DFT results

orthorhombic Pt₃Cu₅ [Cmmm] by r2SCAN -> formation energy -0.2 eV/atom